r2SCAN+rVV10 run on Cl₇Cs₃P (P4/mbm) finished: effective mass of holes in the a–b plane = 14 m₀, m*h,∥c = 31 m₀
r2SCAN+rVV10 run on Rb2PbO2 (P-1) finished: hole mass 20° off the (010) normal = 1.4 m₀, mh* at 15° from [110] = 4.8 m₀, effective mass of holes at 9° to the ab-plane normal = 14 m₀
DFT-r2SCAN run on BNOSr (P2₁/c) finished: mh at 19° to the (100) plane normal = 3.8 m₀, hole effective mass at 19° from the c axis = 16 m₀, hole mass along the b-axis = 21 m₀
r2SCAN+U+rVV10 run on Cl₁₂Ge₅Mn (C2/m) finished: hole effective mass at 2 degrees from the crystallographic a direction = 1.8 m₀, hole mass along the b-axis = 1.9 m₀, effective mass of holes at 2° to the ab-plane normal = 9.5 m₀
r2SCAN+rVV10 run on Cl₄GaK₂Tl (P2/m) finished: hole effective mass at 2 degrees from the crystallographic a direction = 4.0 m₀, hole mass along the b-axis = 6.7 m₀, effective mass of holes at 2° to the ab-plane normal = 15 m₀
DFT-r2SCAN run on Ba₃Lu₂O₅Te (P4/mmm) finished: effective mass of holes in the a–b plane = 0.57 m₀
DFT-r2SCAN run on KGaF4 (Pnma) finished: m*h,∥c = 3.5 m₀, mh* (∥ a) = 22 m₀, hole mass along the b-axis = 47 m₀
DFT-r2SCAN run on α-cristobalite GeO2 (P41212) finished: effective mass of holes in the a–b plane = 3.8 m₀, m*h,∥c = 3.7 m₀
r2SCAN+rVV10 run on Cl₁₀ORe₂Tl₃ (I4/mmm) finished: effective mass of holes in the a–b plane = 10 m₀, m*h,∥c = 1.6 m₀
DFT-r2SCAN run on ordered Cs₀.₅Na₀.₅GaH₄ (R3̄) finished: effective mass of holes in the a–b plane = 3.0 m₀, m*h,∥c = 3.7 m₀
r2SCAN+U+rVV10 run on BiMnO2Cl (P21/m) finished: hole mass along the b-axis = 5.2 m₀, hole effective mass at 4° from the c axis = 6.8 m₀
DFT-r2SCAN run on NaAlSbH (R-3m) finished: effective mass of holes in the a–b plane = 0.35 m₀